Calculated properties

r2SCAN+rVV10 predicts that SnGe2F8 in C2/m, #12 (remark: elastically unstable) has an elastic constant (C46) of 8.2 GPa.
DFT-r2SCAN gives LiBa4CuO4(CO3)2 in I-42m, #121 an elastic constant (C11) of 148 GPa, an elastic constant (C12) of 37.4 GPa, an elastic constant (C13) of 49.8 GPa, an elastic constant (C33) of 123 GPa, an elastic constant (C44) of 29.4 GPa and an elastic constant (C66) of 37.5 GPa.
DFT-r2SCAN predicts that SrSO4 in Cmcm, #63 has an elastic constant (C11) of 120 GPa, an elastic constant (C12) of 27.5 GPa, an elastic constant (C13) of 9.5 GPa, an elastic constant (C22) of 140 GPa, an elastic constant (C23) of 24.0 GPa and an elastic constant (C33) of 139 GPa.
r2SCAN+U predicts that MgTi2Si4O12 in P1, #1 has an elastic constant (C24) of 16.6 GPa, an elastic constant (C25) of -16.3 GPa, an elastic constant (C26) of -6.1 GPa, an elastic constant (C34) of 8.2 GPa, an elastic constant (C35) of 0.1 GPa and an elastic constant (C36) of -9.3 GPa.